Simulation summary

* Ba2HOCl (space group Cmme): HSE06 computed electronic band gap 4.5 eV
* PtMnF6 (space group R-3, no. 148): HSE06 enthalpy of formation -2.1 eV/atom
* SnCaSr (space group Pnma, no. 62): r2SCAN computed min. direct gap 0.60 eV
* CoO(OH) (space group Cmc21): HSE06+D3 enthalpy of formation -1.2 eV/atom
* WAsSe (space group R-3m): r2SCAN enthalpy of formation -0.3 eV/atom
* antifluorite Na2Se (space group Fm-3m), -1% biaxial strain in the (110) plane: PBEsol B_0 27 GPa
* WNbCsO6 (space group Cc, no. 9): r2SCAN enthalpy of formation -2.7 eV/atom
* B1 table salt, pressurized to 6 GPa: PBE effective mass of electrons 0.39 mₑ
* NaPd3N (space group Pm-3m): r2SCAN density 8.22 g/cm3, E_compound − E_competing phases 141 meV per atom, E_coh per atom 3.60 eV/atom, N(E_F) 0.65 per eV per atom
* SnPbTe2 (space group R-3m, no. 166), neutral antisite tin on the tellurium sublattice (SnTe), 28-atom simulation cell: LDA largest atomic spin magnetic moment 0.000 μB
* MgV8O9 (space group C2/m): r2SCAN density 5.45 g/cm3, E_coh per atom 5.89 eV/atom
* phosphoryl nitride (space group I-4m2, no. 119): r2SCAN net magnetic moment μ 0.0 μ_B/atom
* Hg4As2BrCl (space group Pmma): r2SCAN+rVV10 electron DOS mass 0.13 mₑ, electron effective mass in the lightest direction 0.05 mₑ, largest principal value of the conduction-band effective mass tensor 0.23 mₑ, energy of the next band above the CBM at the same k-point, relative to the CBM 1.13 eV, valence-band DOS effective mass 1.97 mₑ, smallest principal effective mass of holes 0.17 mₑ
* monoclinic NbO(PO4) (space group P21/c): r2SCAN, of the electrons alone, at long wavelengths refractive index 1.967, birefringence 0.098
* In2CuNi3 (space group P-6m2, no. 187): MACE-MPA-0 (machine-learned potential) (remark: without LO-TO splitting) highest-frequency Γ mode without LO–TO splitting 237 cm-1
* ordered Sc0.5Al0.5N (space group R3m, no. 160): PBEsol G_H 56.42 GPa, isotropic Young's modulus in the Voigt–Reuss–Hill (VRH) scheme 152.1 GPa, elastic constant C11 276.8 GPa, elastic constant C12 110.3 GPa, elastic constant C13 98.27 GPa
* ZrMo2CN2 (space group P3m1, no. 156): PBEsol computed electronic band gap 0.0 eV
* Al3NiZr2 (space group P63/mmc, no. 194), compare: mixture: RPBE against the same mixture RPBE reaction energy for formation from the competing phases 9 meV per atom
* BiPtLi2 (space group F-43m, no. 216): r2SCAN density 10.09 g/cm3, E_coh per atom 3.34 eV/atom, N(E_F) 0.30 per eV per atom
* Co2TiSi2 (space group I4/mmm, no. 139): r2SCAN shear modulus 103 GPa, modulus of elasticity 264 GPa
* inverse trirutile MoCr2O6: PBE computed min. direct gap 0.35 eV
* La2MgGeO6 (space group R-3): r2SCAN density 6.66 g/cm3, E_compound − E_competing phases -22 meV per atom, E_coh per atom 6.17 eV/atom
* HfGeO4 (space group P-4m2), on the lattice of HfTiO4: PW91 computed electronic band gap 0.9 eV
* CaMg2As2 (space group P-3m1): GW (G0W0 from LDA) computed electronic band gap 1.9 eV
* BiCa2Br (space group R-3m, no. 166): HSE06 computed min. direct gap 1.08 eV
* beta-Ge3N4 (space group P63/m), neutral N vacancy (site 1 of 2), 28-atom cell: PBE (remark: doubtful) total magnetic moment per cell 0.482 μB, largest atomic spin magnetic moment 0.081 μB
* ordered GaP0.5As0.5 (space group R3m, no. 160): HSE06@PBE computed max. energy gap near E_F 1.847 eV, computed E_gap (HOMO-LUMO) 1.847 eV [experimental value: GaP0.5As0.5 (alloy, F-43m): band gap 2.05 eV]
* β-AgLi (space group Pm-3m, no. 221): LAK (remark: doubtful) average electron speed at the Fermi level 10.52 10⁵ m/s
* Rb2Ag3Au2 (space group R-3m): r2SCAN mean atomic volume 29 A^3/atom
* NaCaSbF6 (space group P3): G0W0 from r2SCAN (with r2SCAN's spin-orbit coupling added) computed minimum direct band gap (G0W0+SOC) 8.04 eV, computed difference between the direct and fundamental band gaps (G0W0+SOC) 0.44 eV
* SnSSe (space group P21/m, no. 11), two-dimensional structure, 1 layer thick: r2SCAN+D3(BJ) cleavage energy 0.3 J m-2
* Ba3N6C2 (space group C2/m, no. 12): r2SCANh largest local moment 0.26 μB, J_s 0.00 T, energy by which FM order is favored over the best competing order -256 meV per magnetic atom